DFT results

compound  space group  system  method  remark  result
SrMn₃O(PO₄)₃  P2₁/m, No. 11  -  r²SCAN+U  -  convex hull distance ΔE_hull 5 meV/atom; mass density 3.83 g/cm^3
ordered ZnS₀.₅Se₀.₅  P3m1, No. 156  pressurized to 1 GPa  HSE  -  calculated lowest direct bandgap 2.741 eV
MoTeSe  R3m, No. 160  -  r²SCAN + SOC  -  r2SCAN+SOC band gap 0.82 eV
FeCoAl2  Fm-3m  at 15 GPa  DFT-LDA  -  lowest ω_opt(Γ) (< 0 if imaginary) 279.5 cm^-1
Sr2Mn(BO3)2  C2/m  -  r²SCAN+U  -  Mn quadrupolar coupling constant C_Q (absolute value) 24.8 MHz; highest zero-field quadrupole resonance frequency of the Mn nuclei 6.57 MHz; V_zz(B) 2.65 ×10²¹ V/m²; asymmetry parameter η of the B EFG tensor 0.07; B quadrupolar coupling constant C_Q (absolute value) 2.61 MHz; highest zero-field quadrupole resonance frequency of the B nuclei 1.30 MHz
Y₅Ni₂Bi  Fmmm, No. 69  neutral nickel interstitial (Niᵢ), 32 atoms per supercell, pure elements as reference  vdW-DF2  doubtful: it includes the strain energy of another functional's geometry  defect formation enthalpy ΔH_f 0.32 eV
Ca₂Nb₂O₇  P2₁, No. 4  (100) surface plane, terminated by O over Nb, O and NbO  r²SCAN  -  γ_surf 1.08 J/m2
Pd₃InSb₂  P2₁/m, No. 11  -  r²SCAN  -  optical reflectivity R at 450 nm 56 %; optical reflectivity R at 550 nm 61 %; optical reflectivity R at 633 nm 63 %; optical reflectivity R at 650 nm 64 %
ZrPtGa₂  Cmcm, No. 63  -  r²SCAN  -  formation energy -0.86 eV per atom
SrSnF6  Fm-3m  (100) surface, ending in F over SrSnF4  r²SCAN  -  filled surface-state position with respect to the VB maximum 0.74 eV; scalar surface stress ½ Tr f (positive if tensile) 0.4 N/m
MgHgZn₂Se₄  I4̄2m, No. 121  lithium substitutional on mercury (Li_Hg)  r²SCAN+rVV10 with HSE06 band edges  further charges may be stable  number of unpaired spins in charge state 0 1; number of unpaired spins in charge state -1 0.00
Sc₂RhPdAl₄  Amm2, No. 38  -  r²SCAN  -  incompressibility 115 GPa
BeGeN₂  I4̄2d, No. 122  (110) surface plane  r²SCAN  -  γ_surf 2.32 J/m2
Ti(SeO₃)₂  P2₁/c, No. 14  gap: HSE06, wavelength: 589, thickness: 500  r²SCAN with independent particles and HSE06's gap, at 589 nm  -  sub-direct-gap refractive index n(589 nm) 2.104; Δn at 589 nm (for hν < direct E_g) 0.209
BaGaUO₅  C2/c, No. 15  -  r²SCAN+U  -  effective electron mass in the c direction 1.6 m₀; conduction-band effective mass along b 12 m₀; effective mass of electrons normal to the (100) plane 24 m₀
Cs₂Rb₂P₂O₇  C2/m, No. 12  -  r²SCAN  -  first-neighbor distance r(P–O) 1.52 angstrom; first-neighbor distance r(Rb–O) 2.81 angstrom; first-neighbor distance r(Cs–O) 3.09 angstrom